First-principles data

* MnPdAs [P-62m]: DFT-PBEsol resistivity ρa at room temperature 71 μΩ·cm, resistivity parallel to c at room temperature 50 μΩ·cm
* Ge2IrSc3Zn3 [P-62m, #189]: DFT (r2SCAN) resistivity ρa at room temperature 50 μΩ·cm, resistivity parallel to c at room temperature 56 μΩ·cm